r2SCAN gives In6TeO12 in R-3, No. 148 an energy separation between the two highest valence bands of 0.00 eV. PET-OMAD-S (machine-learned potential) gives Ca5Cd4Al in P4/mmm, No. 123 (remark: without LO-TO splitting) a highest Γ-point phonon frequency of 211 cm-1. r2SCAN+rVV10 gives Y6Sb3AsSe2 in C2/m an interband imaginary permittivity ε″ at 3 eV of 9.9 and an interband imaginary permittivity ε″ at 5 eV of 8.7. r2SCAN predicts that Sc3InO in Pm-3m, No. 221 (+1% [111] uniaxial strain) has a unit-cell parameter a of 4.452 Å, a volumetric mass density of 5.001 g/cc, an average nearest-neighbor distance ⟨dNN⟩ of 2.408 Å, a d_min(O–first shell) of 2.226 Å, a d_max from O to its first coordination shell of 2.226 Å and a mean transverse strain ε_trans of -0.221 %. r2SCAN predicts that Nb4NiP in P4/mcc, No. 124 has a mean Nb on-site force constant of 174 N/m, a mean Ni on-site force constant of 191 N/m and a mean P on-site force constant of 190 N/m. HSE06 + SOC predicts that Cd2Sn2Sb3As in C2, No. 5 has an intrinsic carrier concentration ni at T = 300 K of 1.8e+17 per cm³, an intrinsic carrier concentration ni at T = 600 K of 1e+18 per cm³ and an intrinsic carrier concentration ni at T = 900 K of 3.1e+18 per cm³. r2SCAN predicts that ZrIr7 in Fm-3m, No. 225 has a plasma energy ħω_p of 7.20 eV, an rms Fermi velocity ⟨v_F²⟩^(1/2) of 7.04 ×10⁵ m/s and an interconnect figure of merit ρλ of 7.26 ×10⁻¹⁶ Ω m². r2SCAN with HSE06 band edges gives a vacancy on the F sublattice in Ca5(BO3)3F in Cm, No. 8 an E_ZPL (hole capture, initial charge 0) of 3.44 eV, a lattice reorganization energy λ (h⁺ capture, initial q = 0) of 1.09 eV, an average phonon energy for hole capture in charge state 0 of 52 meV, a lower bound on the HR factor for hole capture at charge 0 of 20.9, a classical barrier for nonradiative hole capture in charge state 0 of 1.27 eV and a vertical emission energy for radiative hole capture by the 0 state of 2.35 eV. r2SCAN + SOC predicts that Ti4Fe3Ni in Pmmm, No. 47 has a μ₀M_spin of 0.16 T. r2SCAN + SOC gives electrons in ZnBeS2 in P-4m2, No. 115 a highest power factor normalised by the relaxation time at 300 K with a Seebeck coefficient of magnitude no less than 100 microvolts per K of 8.1 ×10¹⁰ W/(m K² s). r2SCAN+DMFT at 600 K with a fixed double counting predicts that Fe7Ni5 in Cmmm, No. 65 has a share of the density of states projected onto magnetic ions at the poorer gap edge in dynamical mean-field theory (0 if there is no gap or a wide band sets it) of 0.00 % and a mean persistent Fe moment (DMFT) of 1.88 Bohr magnetons. r2SCAN + SOC predicts that Ca3PbTe4 in Cmmm has a spin-orbit-induced spin splitting in the valence band of 0.00 meV, a VB spin-splitting coefficient α of 0.00 eV Å, a spin splitting ΔCB of 0.00 meV and a CB spin-splitting coefficient α of 0.00 eV Å. PBEsol gives Mg2ScO4 in I4/mmm, No. 139 a ΔEf of -2.3 eV/atom. r2SCAN with HSE06 band edges predicts that Ni on Y's site in rock-salt YN in Fm-3m (in the growth that favours it most) has an E_f(q = -1, EF = E_VBM) of 4.18 eV and an E_f(q = -2, EF = E_VBM) of 6.13 eV. r2SCAN+U predicts that CuMgMn3O8 in C2/m, No. 12 has a formation energy relative to the convex hull of 113 meV per atom and a volumetric mass density of 4.49 g/cc. SevenNet-0 (machine-learned potential) gives CdHfPd2 in Fm-3m a mean atomic volume of 18 A^3/atom. r2SCAN+rVV10 gives C12H9Br2O4P in Pc, No. 7 a b-axis hole mass mh,b of 2.1 m₀ and a mh at 2° to [001] of 11 m₀. r2SCAN+rVV10 predicts that a film of ScB12(100) on BiOF(001) has a shortest nearest-neighbor distance across the interface of 1.60 Å. r2SCAN gives MgZrPdAu in F-43m, No. 216 a ⟨V_Bader⟩(Mg) of 5.8 Å³, a ⟨V_Bader⟩(Zr) of 13.9 Å³, a ⟨V_Bader⟩(Pd) of 24.5 Å³ and a ⟨V_Bader⟩(Au) of 27.8 Å³. HSE06 gives TaHSe in P-3m1, No. 164 a computed electronic band gap Eg with SOC included of 0.00 eV. PBEsol gives TaTiPd2 in P4mm, No. 99 a frequency of the lowest Γ-point optical mode (negative values denote imaginary frequencies) of 132.9 cm-1. rMS-RPBEl gives CaPd3Si2 in P6/mmm, No. 191 a ΔEf of -0.8 eV/atom. PBEsol+DMFT gives Ga at the Ni position in Mg4NiO5 in C2/m, No. 12 (1 out of 5) a max. long-lived d moment (PM state) of 1.906 Bohr magnetons and a maximum instantaneous local moment of a d shell of 1.931 Bohr magnetons. r2SCAN with HSE06 band edges gives zinc silicate-II a Fermi-level limit for hole doping measured upward from the top of the valence band of 1.05 eV and an n-type pinning energy below the conduction band minimum of -0.51 eV. r2SCAN predicts that Cd3Zn3(BO3)4 in R3, No. 146 has a 2p-projected electron count per O site in the occupied bands of 5.1 and a normalized first moment of the occupied O 2p projected density of states about the VBM of -3.12 eV. PBEsol predicts that CrRu5 in Cmmm, No. 65 has a mean atomic volume of 13 A^3/atom. PBEsol gives In2AlGaB2P6 in P1, No. 1 a frequency of the lowest Γ-point optical mode (negative values denote imaginary frequencies) of 73.82 cm-1. r2SCAN predicts that Ga on Hf's site next to Ti on Hf's site in HfZrO4 in Pc (an ordered alloy) has an acceptor ionization energy (0/−1) of 0.31 eV, a double acceptor level (−1/−2) above Ev of 3.52 eV and a triple acceptor level (−2/−3) above Ev of 4.33 eV. r2SCAN+U gives MgV2O4 in I41/a, No. 88 (evaluated at temperature T = 600 K) a frequency ω at which the normalized cumulative κL reaches 50% of 92 cm-1 and a frequency ω at which the normalized cumulative κL reaches 90% of 206 cm-1. HSE06 gives Rb2TiF6 (rubidium hexafluorotitanate) in P63mc, No. 186 a computed lowest direct bandgap of 7.26 eV and a computed electronic band gap Eg with SOC included of 7.25 eV. r2SCAN predicts that Bi2NiO6 in P42/mnm, No. 136 (remark: without scattering by electrons or spins) has a lattice thermal conductivity along the a axis at 300 K from the Boltzmann transport equation with r2SCAN of 9.66 W/(m K), a κ_lat,b (300 K, BTE, r2SCAN) of 9.66 W/(m K), a lattice thermal conductivity κL in the c direction at 300 K from the phonon BTE with the r2SCAN functional of 10.02 W/(m K), an isotopically pure average lattice thermal conductivity at 300 K (r2SCAN, BTE) of 9.80 W/(m K) and a lattice thermal conductivity along the most conductive direction at 300 K (BTE, r2SCAN) of 10.02 W/(m K). In experiments on SnO (P4/nmm), the band gap is 0.7 eV. LDA gives SnO (tin monoxide) in Pca21, No. 29 a computed band gap of 1.5 eV.